Computed values

## Cr3Ir7 [C2/m], 193Ir nuclear gamma resonance (NGR) spectrum
r2SCAN results
mean isomer shift against Ir metal: 0.72 mm/s

## La2ScIr4As3 [P-4m2], 193Ir nuclear gamma resonance (NGR) spectrum
r2SCAN results
mean isomer shift against Ir metal: -0.29 mm/s

## V2Ir9Cu [P4/mmm], 193Ir Mössbauer spectrum
r2SCAN results
mean isomer shift against Ir metal: 0.56 mm/s

## Fe4NiIr7 [P-3m1], 193Ir nuclear gamma resonance (NGR) spectrum
r2SCAN results
mean isomer shift against Ir metal: 0.46 mm/s